Computed values

GaLuO₃ [#146] was studied in MACE-MPA-0 (machine-learned potential), where its unit cell volume (hexagonal axes, Z = 6) equals 364.4 Å³.
Within PBEsol, W₅S₈ [#12] is found to have a unit cell volume (26 atoms) of 434.7 Å³.
Within PBEsol, Au₂HPS₄ [#1] is found to have a volume of the conventional unit cell (Z = 1) of 173.7 Å³.
Within PBEsol, CaCu₂Be₃ [#191] is found to have a unit cell volume (6 atoms) of 76.38 Å³.
HfZrGe₂O₈ [#82] was studied in PBEsol, where its volume of the unit cell (24 atoms) equals 248.2 Å³.
Ga₄AlAsPSb₃ [#1] was studied in r2SCAN, where its unit cell volume equals 514.7 Å³ and its number of atoms in the cell equals 20.
K₂TiH₆ [#189] was studied in MS2, where its volume of the unit cell (9 atoms) equals 102.1 Å³.
K₃Cu₃As₂ [#166] was studied in r2SCAN, where its unit cell volume (hexagonal axes, 24 atoms) equals 586.8 Å³ and its volume per atom equals 24.45 Å³.